With DFT-r2SCAN, we obtain for Au1 Ni1 Se4 [P2/m] a size of the spin moment per nickel atom with spin-orbit interaction included of 0.87 μB and a total spin magnetic moment with spin-orbit coupling of 1.01 μB per formula unit. With DFT-r2SCAN, we obtain for Mn1 Sb2 Ti5 [I4/mcm] a size of the spin moment per titanium atom with spin-orbit interaction included of 0.34 μB, a size of the spin moment per manganese atom with spin-orbit interaction included of 2.62 μB and a total spin magnetic moment with spin-orbit coupling of 1.31 μB per formula unit. With r2SCAN+rVV10, we obtain for K1 Mn1 Pa1 Se4 [P2_1/m] a size of the spin moment per manganese atom with spin-orbit interaction included of 3.96 μB and a size of the spin moment per protactinium atom with spin-orbit interaction included of 0.16 μB. Calculations on Ir2 Sn1 U2 [P4/mbm] with DFT-r2SCAN yield a size of the spin moment per uranium atom with spin-orbit interaction included of 1.50 μB. With DFT-r2SCAN, we obtain for Cm2ReO5 [I4/m] an abs(ms) on Cm (SOC) of 6.22 μB. With DFT-r2SCAN, we obtain for Co1 Fe3 W2 [P6_3/mmc] a size of the spin moment per iron atom with spin-orbit interaction included of 2.59 μB, a size of the spin moment per cobalt atom with spin-orbit interaction included of 1.81 μB and a total spin magnetic moment with spin-orbit coupling of 9.37 μB per formula unit. Calculations on VNi2Pt8 [C2/m] with DFT-r2SCAN yield a size of the spin moment per vanadium atom with spin-orbit interaction included of 1.24 μB, a size of the spin moment per nickel atom with spin-orbit interaction included of 0.90 μB, a size of the spin moment per platinum atom with spin-orbit interaction included of 0.18 μB and a total spin magnetic moment with spin-orbit coupling of 1.67 μB per formula unit. With DFT-r2SCAN, we obtain for N6 Pa1 Pu2 Sr3 [C2/m] a size of the spin moment per plutonium atom with spin-orbit interaction included of 3.82 μB and a total spin magnetic moment with spin-orbit coupling of 8.69 μB per formula unit. With DFT-r2SCAN, we obtain for As1 Mn1 Te1 [P2_1/c] a size of the spin moment per manganese atom with spin-orbit interaction included of 3.98 μB, a size of the spin moment per arsenic atom with spin-orbit interaction included of 0.16 μB and a total spin magnetic moment with spin-orbit coupling of 4.00 μB per formula unit. With DFT-r2SCAN, we obtain for Mn2 Pd3 Sn1 [C2/m] a size of the spin moment per manganese atom with spin-orbit interaction included of 4.16 μB. Calculations on Cr1 Np1 O6 Y1 [P-31c] with DFT-r2SCAN yield a size of the spin moment per chromium atom with spin-orbit interaction included of 2.31 μB, a size of the spin moment per neptunium atom with spin-orbit interaction included of 1.08 μB and a total spin magnetic moment with spin-orbit coupling of 3.93 μB per formula unit. Calculations on Am1 Cl4 Zn1 [I4_1/a] with r2SCAN+rVV10 yield a size of the spin moment per americium atom with spin-orbit interaction included of 6.41 μB. Calculations on Gd2WO6 [C2/c] with DFT-r2SCAN yield a size of the spin moment per gadolinium atom with spin-orbit interaction included of 6.81 μB. With r2SCAN+U, we obtain for Bi2 Mn1 Ni1 O6 [C2/c] a size of the spin moment per nickel atom with spin-orbit interaction included of 1.67 μB, a size of the spin moment per manganese atom with spin-orbit interaction included of 2.72 μB and a total spin magnetic moment with spin-orbit coupling of 4.99 μB per formula unit. Calculations on Ca3 N6 Np1 Pu2 [C2/m] with DFT-r2SCAN yield a size of the spin moment per neptunium atom with spin-orbit interaction included of 2.03 μB, a size of the spin moment per plutonium atom with spin-orbit interaction included of 3.78 μB, a size of the spin moment per nitrogen atom with spin-orbit interaction included of 0.16 μB and a total spin magnetic moment with spin-orbit coupling of 10.56 μB per formula unit. With DFT-r2SCAN, we obtain for Co2 Ir1 [C2/m] a size of the spin moment per cobalt atom with spin-orbit interaction included of 2.10 μB, a size of the spin moment per iridium atom with spin-orbit interaction included of 0.78 μB and a total spin magnetic moment with spin-orbit coupling of 4.81 μB per formula unit.